DFT results

CsCa(CO3)2 [C2/c] by r²SCAN -> energy above hull 65 meV/atom, cohesive energy 5.45 eV/atom, states at Fermi level 0.52 per eV per atom, unenhanced Sommerfeld coefficient 12.3 mJ/(mol K²), density 3.07 g/cm³
Ba2CaAl2Ge2 (barium calcium aluminum germanide) [Immm] by r²SCAN -> energy above hull 33 meV/atom, cohesive energy 3.58 eV/atom, states at Fermi level 0.30 per eV per atom, unenhanced Sommerfeld coefficient 4.90 mJ/(mol K²), density 4.11 g/cm³
Ba3AgRu2O9 (barium silver ruthenium oxide) [P-3m1] by r²SCAN -> energy above hull 6 meV/atom, cohesive energy 5.04 eV/atom, states at Fermi level 0.50 per eV per atom, unenhanced Sommerfeld coefficient 17.5 mJ/(mol K²), density 6.84 g/cm³
La-Zn-Sn compound La3Zn4Sn2 [C2/m] by r²SCAN -> energy above hull 24 meV/atom, cohesive energy 3.31 eV/atom, states at Fermi level 0.45 per eV per atom, unenhanced Sommerfeld coefficient 9.54 mJ/(mol K²), density 6.65 g/cm³, formation energy with spin-orbit coupling -0.626 eV/atom
La-Y-Co compound LaYCo [Cm] by r²SCAN -> energy above hull 78 meV/atom, cohesive energy 4.26 eV/atom, states at Fermi level 0.76 per eV per atom, unenhanced Sommerfeld coefficient 5.37 mJ/(mol K²), density 5.92 g/cm³
Fe-Co-Pd compound Fe6CoPd [R-3m] by r²SCAN -> energy above hull 46 meV/atom, cohesive energy 4.66 eV/atom, states at Fermi level 0.34 per eV per atom, unenhanced Sommerfeld coefficient 6.32 mJ/(mol K²), density 8.53 g/cm³
NaCuMnTe3 (sodium copper manganese telluride) [P2_1/m] by r²SCAN+rVV10 -> energy above hull 29 meV/atom, cohesive energy 3.20 eV/atom, states at Fermi level 0.35 per eV per atom, unenhanced Sommerfeld coefficient 4.92 mJ/(mol K²), density 5.77 g/cm³, formation energy with spin-orbit coupling -0.489 eV/atom
Cu6Zn6Sn [Immm] by r²SCAN -> energy above hull 77 meV/atom, cohesive energy 2.75 eV/atom, states at Fermi level 0.22 per eV per atom, unenhanced Sommerfeld coefficient 6.8 mJ/(mol K²), density 8.26 g/cm³, formation energy with spin-orbit coupling -0.024 eV/atom
U2RuC2 (uranium ruthenium carbide) [I4/mmm] by r²SCAN -> energy above hull 0.0 meV/atom, cohesive energy 6.82 eV/atom, states at Fermi level 0.43 per eV per atom, unenhanced Sommerfeld coefficient 5.10 mJ/(mol K²), density 13.4 g/cm³, formation energy with spin-orbit coupling -0.417 eV/atom
Sc7C2Bi3 [Cmmm] by r²SCAN -> energy above hull 47 meV/atom, cohesive energy 4.94 eV/atom, states at Fermi level 0.46 per eV per atom, unenhanced Sommerfeld coefficient 13.0 mJ/(mol K²), density 6.57 g/cm³, formation energy with spin-orbit coupling -0.730 eV/atom
Mg-Ni-Zn compound MgNi2Zn2 [P4/mbm] by r²SCAN -> energy above hull 77 meV/atom, cohesive energy 2.97 eV/atom, states at Fermi level 0.33 per eV per atom, unenhanced Sommerfeld coefficient 3.85 mJ/(mol K²), density 6.87 g/cm³
Na-Ca-Ni compound NaCaNi [P-3m1] by r²SCAN -> energy above hull 6 meV/atom, cohesive energy 2.67 eV/atom, states at Fermi level 0.51 per eV per atom, unenhanced Sommerfeld coefficient 3.63 mJ/(mol K²), density 2.26 g/cm³
Mg-Zr-Au compound MgZrAu [P6_3/mmc] by r²SCAN -> energy above hull 0.0 meV/atom, cohesive energy 4.12 eV/atom, states at Fermi level 0.58 per eV per atom, unenhanced Sommerfeld coefficient 4.11 mJ/(mol K²), density 8.77 g/cm³, formation energy with spin-orbit coupling -0.547 eV/atom
Cm3ReN6 [Cmc2_1] by r²SCAN -> energy above hull 28 meV/atom, cohesive energy 5.77 eV/atom, states at Fermi level 0.34 per eV per atom, unenhanced Sommerfeld coefficient 0.96 ×10⁻⁴ k_B/K per atom, density 11.21 g/cm³, net moment 19 μB per formula unit
ZrMn2Ga5 [I4/mmm] by r²SCAN -> energy above hull 5 meV/atom, cohesive energy 3.67 eV/atom, states at Fermi level 0.31 per eV per atom, unenhanced Sommerfeld coefficient 5.84 mJ/(mol K²), density 7.38 g/cm³
Sr2Ir4SnSb3 [P-4m2] by r²SCAN -> energy above hull 16 meV/atom, cohesive energy 4.88 eV/atom, states at Fermi level 0.39 per eV per atom, unenhanced Sommerfeld coefficient 9.1 mJ/(mol K²), density 10.81 g/cm³, formation energy with spin-orbit coupling -0.558 eV/atom
La6CBi2 [Fm-3m] by r²SCAN+rVV10 -> energy above hull 74 meV/atom, cohesive energy 4.86 eV/atom, states at Fermi level 0.91 per eV per atom, unenhanced Sommerfeld coefficient 19.35 mJ/(mol K²), density 7.85 g/cm³, formation energy with spin-orbit coupling -0.600 eV/atom
Sr-Zn-Sn compound Sr3Zn4Sn4 [Immm] by r²SCAN -> energy above hull 46 meV/atom, cohesive energy 2.69 eV/atom, states at Fermi level 0.31 per eV per atom, unenhanced Sommerfeld coefficient 8.1 mJ/(mol K²), density 5.67 g/cm³, formation energy with spin-orbit coupling -0.475 eV/atom
Sr8Ca2Mg [C2/m] by r²SCAN -> energy above hull 24 meV/atom, cohesive energy 1.84 eV/atom, states at Fermi level 0.77 per eV per atom, unenhanced Sommerfeld coefficient 20.1 mJ/(mol K²), density 2.40 g/cm³
CuAu14Al [Amm2] by r²SCAN -> energy above hull 28 meV/atom, cohesive energy 3.51 eV/atom, states at Fermi level 0.29 per eV per atom, unenhanced Sommerfeld coefficient 11.0 mJ/(mol K²), density 17.32 g/cm³, formation energy with spin-orbit coupling -0.053 eV/atom
BaNi12B6 [R-3m] by r²SCAN -> energy above hull 0.0 meV/atom, cohesive energy 5.32 eV/atom, states at Fermi level 0.47 per eV per atom, unenhanced Sommerfeld coefficient 21.1 mJ/(mol K²), density 7.62 g/cm³
Sc-Rh-Ga compound Sc2Rh2Ga3 [C2/m] by r²SCAN -> energy above hull 54 meV/atom, cohesive energy 4.77 eV/atom, states at Fermi level 0.46 per eV per atom, unenhanced Sommerfeld coefficient 7.56 mJ/(mol K²), density 7.17 g/cm³
Bi2SbTe3 [P-3m1] by r²SCAN+rVV10 -> energy above hull 7 meV/atom, cohesive energy 2.78 eV/atom, states at Fermi level 0.016 per eV per atom, unenhanced Sommerfeld coefficient 0.24 mJ/(mol K²), density 7.47 g/cm³, formation energy with spin-orbit coupling -0.158 eV/atom
Sc3Al4Si2 (scandium aluminum silicide) [P-62m] by r²SCAN -> energy above hull 86 meV/atom, cohesive energy 4.51 eV/atom, states at Fermi level 0.52 per eV per atom, unenhanced Sommerfeld coefficient 11.07 mJ/(mol K²), density 3.15 g/cm³